We ran OFR2 on Ge$_3$Zr$_5$ in P6$_3$/mcm and found that its magnetic moment is 0.00 μB/formula unit.
When AlFeLa$_2$O$_6$ in P4/mmm is calculated with HSE06 (remark: doubtful; another spin order may be lower), the total spin moment per formula unit is 1.88 μB.
When CuF$_7$FeLi$_2$ in Imma is calculated with r2SCAN (remark: another spin order may be lower), the total magnetic moment per formula unit is 4.00 μB.
We ran r2SCAN+rVV10 on VO(PO4) in P4/n and found that its total spin moment is 0.00 μB/formula unit.
When NiO$_3$Se in Pnma is calculated with r2SCAN (remark: not the ground state), the total spin moment is 2.0 μB/formula unit.
We ran HSE06 on CaTa3ON5 in Cmcm and found that its total magnetic moment per formula unit is 0.00 μB.
When monoclinic CuF$_2$ is calculated with optB86b-vdW (remark: in its own antiferromagnetic order), the total spin moment per formula unit is 0.00 μB.
We ran vdW-DF-cx on MoS$_2$SeTeV in Pm (remark: another spin order may be lower) and found that its total spin moment per formula unit is 0.75 μB.
When GaNiTa in F$\bar{4}$3m is calculated with r2SCAN+rVV10, the net moment per formula unit is 0.00 μB.
We ran PBEsol on C$_5$Si$_2$Ti$_2$V in P3m1 and found that its total spin moment is 0.06 μB per formula unit.
When CdMnSe$_2$ in Pm is calculated with LDA, the total spin moment is 0.00 μB per formula unit.
We ran PBEsol on F$_6$NbTi in Fm$\bar{3}$m (remark: another spin order may be lower) and found that its magnetic moment is 3.00 μB per formula unit.
When Li3MgHf8Zr4N16 in I4/mmm is calculated with r2SCAN, the magnetic moment is 0.00 μB per formula unit.
When CrPd$_2$ in Immm is calculated with r2SCAN, the net moment per formula unit is 0.00 μB.
We ran LDA on Ba$_2$MnSe$_6$Ti in P$\bar{3}$m1 (remark: not the ground state) and found that its total spin moment is 2.82 μB/formula unit.
We ran r2SCAN on Y4Zr3N8 in P4132 and found that its total magnetic moment per formula unit is 0.00 μB.
When Cs2KFe2O4 in Cc is calculated with PBE+U (remark: another spin order may be lower), the magnetic moment is 9.0 μB per formula unit.
When MnCo3 in R-3m is calculated with r2SCAN, the net moment per formula unit is 8.95 μB.
When InTm$_2$ in P6$_3$/mmc is calculated with PBEsol, the net moment is 2.82 μB/formula unit.
When LiBO2 in Cmc21 is calculated with HSE06, the magnetic moment is 0.00 μB/formula unit.
When B$_2$O$_6$Pb$_3$ in P$\bar{1}$ is calculated with r2SCAN+rVV10, the net magnetic moment is 0.00 μB per formula unit.
We ran r2SCAN on Tl2CaO2 in P-3m1 and found that its total spin moment is 0.00 μB per formula unit.
We ran r2SCAN on K2CdNp3O12 in C2/m and found that its net magnetic moment is 0.00 μB/formula unit.
When magnetoplumbite-type Fe$_{12}$LaO$_{19}$ is calculated with r2SCAN+U, the magnetic moment is 19.00 μB per formula unit.